Formula, Symmetry, Functional, Result
orthorhombic Bi2MoO6, -, DFT (r2SCAN), vibrational entropy S_vib at T = 50 K 26.1 J/(mol K); vibrational entropy S_vib at T = 100 K 71.1 J/(mol K); vibrational entropy S_vib at T = 200 K 153.0 J/(mol K); vibrational entropy S_vib at T = 298 K 217.8 J/(mol K); vibrational entropy S_vib at T = 600 K 355.5 J/(mol K); vibrational entropy S_vib at T = 1000 K 464.4 J/(mol K)
HfS, I41md, DFT (r2SCAN), Cv (T = 50 K) 9.2 J/(mol K); Cv (T = 100 K) 23.8 J/(mol K); Cv (T = 200 K) 39.2 J/(mol K); Cv (T = 298 K) 44.4 J/(mol K); Cv (T = 600 K) 48.4 J/(mol K); Cv (T = 1000 K) 49.4 J/(mol K)
orthorhombic AgSn2Se3, "Immm, orthorhombic", DFT (r2SCAN), convex hull distance ΔE_hull 24 meV atom⁻¹; cohesive energy 3.18 eV/atom; N(EF) 0.35 per eV per atom; unrenormalised electronic heat capacity coefficient 4.92 mJ/(mol K²); mass per unit volume 6.60 g/cm^3; formation enthalpy with spin-orbit coupling -0.344 eV/atom
monoclinic Zr6Cu3P8, "Pm, monoclinic", "r²SCAN, harmonic", "ω_upper/ω_lower of the lowest phonon gap (r2SCAN, 1 if none) 1.13; vibrational zero-point energy at the r²SCAN level 41.3 meV atom⁻¹; lattice vibrational entropy (r2SCAN, T = 298 K) 468 J/(mol K)"